Ba2PtCu (R3m, #160) by optPBE-vdW => lowest optical phonon frequency at Γ (imaginary shown as negative) 54.45 cm-1
YGe3 (Cmcm), -1% uniaxial strain along [010] by PBEsol => lowest optical phonon frequency at Γ (imaginary shown as negative) 59.21 cm-1
NaNiCl3 (R-3, #148) by r2SCAN => lowest optical phonon frequency at Γ (imaginary shown as negative) 108.0 cm-1
Zr2SnS5Se (P3m1, #156), P = 3 GPa by r2SCAN+D3(BJ) => lowest optical phonon frequency at Γ (imaginary shown as negative) 33.79 cm-1